Compound  Space group  Functional  Result
tetragonal NbVC  #129  rSCAN  volume of the unit cell (Z = 2) 73.66 Å³
trigonal TiMo3Sn2  #156  r2SCAN meta-GGA  volume of the unit cell 1697 Å³; number of atoms in the cell 78; volume per atom 21.76 Å³
orthorhombic Hf2TiMoN2  #38  HSE06 hybrid DFT  volume of the unit cell 163.2 Å³; number of atoms in the cell 12; volume per atom 13.60 Å³
hexagonal InGa3C3  #187  PET-MAD-S 1.6 (machine-learned potential)  volume of the unit cell (7 atoms) 99.49 Å³; volume per atom 14.21 Å³
monoclinic CaIrNbO6  #4  r2SCAN+rVV10  volume of the unit cell 223.2 Å³; number of atoms in the cell 18; volume per atom 12.40 Å³
cubic CoCuAg2  #225  DFT (PBEsol)  volume of the unit cell (16 atoms) 222.3 Å³; volume per atom 13.89 Å³
tetragonal AuAsZr2O6  #123  MACE-MPA-0 (machine-learned potential)  volume of the unit cell 137.0 Å³; number of atoms in the cell 10
rhombohedral KMg2Cd2As3  #166  TM  volume of the unit cell (hexagonal axes, 24 atoms) 596.7 Å³